{"compound": "MgIrP", "space_group": "P31m", "system": "neutral O interstitial, 27-atom cell, from the pure elements", "method": "r2SCAN+rVV10", "remark": "doubtful: it includes the strain energy of another functional's geometry", "ΔE_f [eV]": -0.1}
{"compound": "ordered Cd0.6Mg0.4Te", "space_group": "R3m, no. 160", "method": "DFT-PBEsol", "atomic volume [A^3/atom]": 34}